First-principles data

crystal, space group, functional, result
InRhBa, "Pnma, no. 62", DFT (r2SCAN), first-neighbor distance r(Rh–In) 2.79 Å; first-neighbor distance r(Ba–Rh) 3.17 Å
LaFeCoP2, I-4m2, DFT (r2SCAN), first-neighbor distance r(Co–P) 2.19 Å; first-neighbor distance r(Fe–P) 2.19 Å; first-neighbor distance r(La–P) 3.14 Å
C10H4Ba2O9, "C2/c, no. 15", r2SCAN+rVV10, first-neighbor distance r(H–O) 0.98 Å; first-neighbor distance r(H–C) 1.08 Å; first-neighbor distance r(C–O) 1.25 Å; nearest-neighbour C–C distance 1.39 Å; first-neighbor distance r(Ba–O) 2.64 Å
GaNi2LaSb, "P4/nmm, no. 129", DFT (r2SCAN), first-neighbor distance r(Ni–Ga) 2.44 Å; first-neighbor distance r(Ni–Sb) 2.52 Å; first-neighbor distance r(La–Ga) 3.27 Å
V2TiLi2S6, "C2/m, no. 12", DFT (r2SCAN), first-neighbor distance r(V–S) 2.36 Å; first-neighbor distance r(Ti–S) 2.42 Å; first-neighbor distance r(Li–S) 2.56 Å
RbAuUSe2S, C2/m, r2SCAN+rVV10, first-neighbor distance r(Au–S) 2.45 Å; first-neighbor distance r(Au–Se) 2.53 Å; first-neighbor distance r(U–S) 2.75 Å; first-neighbor distance r(U–Se) 2.85 Å; first-neighbor distance r(Rb–Se) 3.40 Å
Mg3In11, Immm, DFT (r2SCAN), nearest-neighbour In–In distance 3.06 Å; first-neighbor distance r(Mg–In) 3.14 Å
AlFe2YSr2O7, "Ima2, no. 46", r2SCAN+U, first-neighbor distance r(Al–O) 1.74 Å; first-neighbor distance r(Fe–O) 1.95 Å; first-neighbor distance r(Y–O) 2.25 Å; first-neighbor distance r(Sr–O) 2.43 Å
AgPtRu, "P4/nmm, no. 129", DFT (r2SCAN), nearest-neighbour Ru–Ru distance 2.61 Å; nearest-neighbour Ag–Ag distance 2.74 Å; first-neighbor distance r(Ru–Pt) 2.74 Å
4Ha-niobium diselenide, -, r2SCAN+rVV10, first-neighbor distance r(Nb–Se) 2.60 Å
Ag3K4Cl10, "I4/mmm, no. 139", r2SCAN+rVV10, first-neighbor distance r(Ag–Cl) 2.51 Å; first-neighbor distance r(K–Cl) 3.06 Å
Ta3SeI7, "P6_3mc, no. 186", r2SCAN+rVV10, first-neighbor distance r(Ta–Se) 2.53 Å; first-neighbor distance r(Ta–I) 2.73 Å
Am3GaMnS7, "P6_3, no. 173", DFT (r2SCAN), first-neighbor distance r(Ga–S) 2.26 Å; first-neighbor distance r(Mn–S) 2.48 Å; first-neighbor distance r(Am–S) 2.82 Å
FeCuBr4, "C222_1, no. 20", r2SCAN+U+rVV10, first-neighbor distance r(Fe–Br) 2.37 Å; first-neighbor distance r(Cu–Br) 2.40 Å
AlOCl, Pca21, r2SCAN+rVV10, first-neighbor distance r(Al–O) 1.78 Å; first-neighbor distance r(Al–Cl) 2.07 Å
Pd3La2Ge4Si, "P-4m2, no. 115", DFT (r2SCAN), first-neighbor distance r(Pd–Ge) 2.47 Å; first-neighbor distance r(Ge–Si) 2.57 Å; first-neighbor distance r(La–Ge) 3.33 Å
V2CrPt8, C2/m, DFT (r2SCAN), first-neighbor distance r(V–Pt) 2.64 Å; first-neighbor distance r(Cr–Pt) 2.73 Å
YKGe2Br8, "P-1, no. 2", r2SCAN+rVV10, first-neighbor distance r(Ge–Br) 2.46 Å; first-neighbor distance r(Y–Br) 2.76 Å; first-neighbor distance r(K–Br) 3.15 Å
Y2Cr3O12 (yttrium chromate(VI)), "Pba2, no. 32", DFT (r2SCAN), first-neighbor distance r(Cr–O) 1.62 Å; first-neighbor distance r(Y–O) 2.23 Å
Zn2Fr6O5, "Cm, no. 8", r2SCAN+rVV10, first-neighbor distance r(Zn–O) 1.88 Å; first-neighbor distance r(Fr–O) 2.89 Å
Nb4Bi5NaO18, "Cm, no. 8", DFT (r2SCAN), first-neighbor distance r(Nb–O) 1.85 Å; first-neighbor distance r(Bi–O) 2.17 Å; first-neighbor distance r(Na–O) 2.42 Å
InBeCsI4, "P2_1/m, no. 11", r2SCAN+rVV10, first-neighbor distance r(Be–I) 2.41 Å; first-neighbor distance r(In–I) 3.40 Å; first-neighbor distance r(Cs–I) 3.75 Å
MgRhPdZn, F-43m, DFT (r2SCAN), first-neighbor distance r(Mg–Pd) 2.64 Å; first-neighbor distance r(Mg–Rh) 2.64 Å; first-neighbor distance r(Rh–Zn) 2.64 Å
AuAg3Pd12, "P4/mmm, no. 123", DFT (r2SCAN), first-neighbor distance r(Pd–Ag) 2.79 Å; nearest-neighbour Pd–Pd distance 2.79 Å; first-neighbor distance r(Pd–Au) 2.80 Å
Zn4CuY5, "P4/mmm, no. 123", DFT (r2SCAN), first-neighbor distance r(Y–Cu) 3.03 Å; first-neighbor distance r(Y–Zn) 3.07 Å
Zn3Cu, "Pmm2, no. 25", DFT (r2SCAN), first-neighbor distance r(Cu–Zn) 2.60 Å; nearest-neighbour Zn–Zn distance 2.63 Å
Cr2Rh3Ir3, Pm, DFT (r2SCAN), first-neighbor distance r(Cr–Ir) 2.64 Å; first-neighbor distance r(Cr–Rh) 2.65 Å
ordered NiSe0.5S1.5, "P-3m1, no. 164", r2SCAN+rVV10, first-neighbor distance r(Ni–S) 2.24 Å; first-neighbor distance r(Ni–Se) 2.39 Å
Zn2Ni15Ca2, "R-3m, no. 166", DFT (r2SCAN), nearest-neighbour Ni–Ni distance 2.36 Å; nearest-neighbour Zn–Zn distance 2.44 Å; first-neighbor distance r(Ca–Ni) 2.95 Å
AgCu2Ba8, "C2/m, no. 12", DFT (r2SCAN), first-neighbor distance r(Ba–Cu) 3.17 Å; first-neighbor distance r(Ba–Ag) 3.19 Å
AsTe, "P-1, no. 2", r2SCAN+rVV10, nearest-neighbour As–As distance 2.48 Å; first-neighbor distance r(As–Te) 2.64 Å
AlGd3O6, "Cmc2_1, no. 36", DFT (r2SCAN), first-neighbor distance r(Al–O) 1.77 Å; first-neighbor distance r(Gd–O) 2.23 Å